First-principles data

Within HSE, yttrium(III) iodide (R-3) is found to have a calculated smallest valence-to-conduction band separation at the same k-point of 3.92 eV, a bandgap calculated with spin–orbit coupling (SOC) of 3.32 eV and a calculated lowest direct energy gap with spin–orbit effects of 3.71 eV.
VBi3O7 (P-1) was studied in HSE, where its calculated smallest valence-to-conduction band separation at the same k-point equals 3.84 eV, its bandgap calculated with spin–orbit coupling (SOC) equals 3.62 eV and its calculated lowest direct energy gap with spin–orbit effects equals 3.65 eV.
Ra2NbMoO6 (Fm-3m) was studied in HSE, where its calculated smallest valence-to-conduction band separation at the same k-point equals 1.85 eV.
Within HSE, SbBO3 (C2/c) is found to have a calculated smallest valence-to-conduction band separation at the same k-point of 4.78 eV, a bandgap calculated with spin–orbit coupling (SOC) of 4.74 eV and a calculated lowest direct energy gap with spin–orbit effects of 4.76 eV.